{"compound": "FeI₂F₂", "space_group": "Cmmm", "method": "HSE06", "calculated E_gap [eV]": 0.00}